First-principles data

Within PET-OMat-S (machine-learned potential), GaBAs2 in R3m (+1% biaxial strain in the (10-10) plane, other dimensions held) is found to have an E(ε) − E(0) of 2.389 meV per atom and an average of the two in-plane principal stresses (tension taken as positive) of 2.027 GPa.

Within r2SCAN, BeMgTe2(210) surface in Pna2_1 is found to have a surface energy σ of 0.33 J/m².

MgSe in P6_3/m (at 300 K) was studied in r²SCAN+rVV10, where its median mean free path of heat carriers equals 43 nm, its median velocity of the phonons responsible for heat conduction equals 1.8 km/s and its thermal-conductivity-weighted median phonon lifetime equals 23 ps.

Within the study of a defect (r²SCAN, against HSE06's band edges), an O vacancy (V_O) in La5O12Y3 in P1 is found to have an O vacancy formation energy under O-poor conditions with the Fermi level at mid-gap of -1.16 eV.

An interstitial H atom (H_i) in As2Cd in I4_122 was studied in HSE06, where its trap level Et − Ev (1+/0) equals 0.93 eV and its donor ionization energy (1+/0) equals 0.00 eV.

NbRh in Cmmm was studied in TM, where its electronic density of states near the Fermi level (within about 0.2 eV) equals 0.916 states/eV per atom and its mean Fermi speed equals 3.890 10⁵ m/s.

Within r²SCAN+rVV10, Nd(NH2SO3)3·2H2O in P-1 is found to have a number of electrons in occupied 5d states per Nd atom of 1.1, an occupied Nd 5d band center relative to the valence band maximum of -4.13 eV, a number of electrons in occupied 2p states per N atom of 4.2, an occupied N 2p band center relative to the valence band maximum of -4.14 eV, a number of electrons in occupied 1s states per H atom of 0.4 and an occupied H 1s band center relative to the valence band maximum of -6.51 eV.

Within PBEsol, BeCs4P2 in R-3m (remark: without LO-TO splitting) is found to have a highest-frequency Γ mode without LO–TO splitting of 850 cm-1.

Ga2S4Zn in C2/m (on the lattice of NiGa2S4) was studied in rVV10, where its maximum zone-centre phonon frequency ω_max of the modelled cell equals 445.2 cm-1.

Al5Co4Ti in P4/mmm was studied in r2SCAN, where its relative change in magnetic moment per unit volumetric strain, (dM/M)/(dV/V) equals 8.18 and its hydrostatic bulk modulus equals 150 GPa.

Within r²SCAN+rVV10, cubic TaN(100) on top of CdGeAs2(101) is found to have a minimum atom–atom distance between film and substrate of 2.55 Å and a dipole potential step across the interface of -1.41 eV.

Within derived from the RPA on formation and cohesion (on r²SCAN's orbitals), AsCa4S4Sc in I4/mmm is found to have a RPA heat of formation per unit mass of 5.211 kJ/g.